{"formula": "Ti3GeO8", "sg": "P4/mmm", "xc": "r²SCAN", "volume of the conventional unit cell (12 atoms) [Å³]": 109.5}
{"formula": "Re2C", "sg": "P6_3/mmc, no. 194", "xc": "r²SCAN+D3", "volume of the conventional unit cell [Å³]": 68.52, "number of atoms in the cell": 6, "volume per atom [Å³]": 11.42}
{"formula": "D022 VNi3", "sg": "I4/mmm, no. 139", "xc": "r²SCAN+rVV10", "volume of the conventional unit cell (Z = 2) [Å³]": 86.05, "volume per atom [Å³]": 10.76}
{"formula": "zirconium disulfide", "sg": "P-3m1, no. 164", "xc": "vdW-DF2", "volume of the conventional unit cell (Z = 1) [Å³]": 74.87}
{"formula": "Y2ScInN4", "sg": "I-4m2, no. 119", "xc": "MACE-MPA-0 (machine-learned potential)", "volume of the conventional unit cell [Å³]": 216.1, "number of atoms in the cell": 16}
{"formula": "Co4Ni7Zn", "sg": "P4/mmm, no. 123", "xc": "r²SCAN", "volume of the conventional unit cell [Å³]": 129.1, "number of formula units Z": 1, "volume per atom [Å³]": 10.76}
{"formula": "Pb5ZnSe6", "sg": "C2/m", "xc": "HSE06", "volume of the conventional unit cell (24 atoms) [Å³]": 666.5, "volume per atom [Å³]": 27.77}
{"formula": "CdI2-type magnesium iodide", "sg": "P-3m1, no. 164", "xc": "HSE06+D3", "volume of the conventional unit cell (Z = 1) [Å³]": 96.78, "volume per atom [Å³]": 32.26}
{"formula": "NbMo2", "sg": "Fmmm", "xc": "AM05", "volume of the conventional unit cell [Å³]": 192.1, "number of formula units Z": 4, "volume per atom [Å³]": 16.01}
{"formula": "bromine", "sg": "Pbcm, no. 57", "xc": "r²SCAN+D3(BJ)", "volume of the conventional unit cell [Å³]": 251.0, "number of atoms in the cell": 8, "volume per atom [Å³]": 31.38}
{"formula": "Ba2CuO2F", "sg": "R-3m, no. 166", "xc": "vdW-DF-cx", "volume of the conventional unit cell (hexagonal axes) [Å³]": 387.2, "number of formula units Z": 3, "volume per atom [Å³]": 21.51}
{"formula": "YTi2Ga2", "sg": "I4/mmm", "xc": "r²SCAN", "volume of the conventional unit cell [Å³]": 196.4, "number of formula units Z": 2, "volume per atom [Å³]": 19.64}